Computed values

Calculations on Zn2SSe (P3m1) with PET-OMat-S+D3(BJ) (machine-learned potential) yield a cell volume V (4 atoms) of 84.21 Å³ and a volume per atom of 21.05 Å³.

With HSE06, we obtain for RbAsSe2 (No. 12) a cell volume V of 564.8 Å³ and a number of atoms in the cell of 16.